First-principles data

At the HSE06 level, a random solid solution of Pb0.762Ba0.238TiO3 in P4mm shows a gaps to the conduction edge at other points (Z) of 3.24 eV.
According to HSE06, a random solid solution of AlTa0.1Nb0.9O4 in C2/m has a gaps to the conduction edge at other points (zone-boundary point k = (0, 0, 0.5)) of 5.14 eV, a gaps to the conduction edge at other points (near k = (0.83, 0, −0.17)) of 5.23 eV, a gaps to the conduction edge at other points (near k = (0.03, 0.43, 0.48)) of 5.46 eV and a gaps to the conduction edge at other points (near k = (0.11, 0.42, −0.3)) of 5.48 eV.
At the HSE06 level, a random alloy of RuSi0.5Ge0.5 in P213 shows a gaps to the conduction edge at other points (near k = (0.3, 0.22, 0)) of 0.68 eV and a gaps to the conduction edge at other points (near k = (0.33, 0.1, 0)) of 0.69 eV.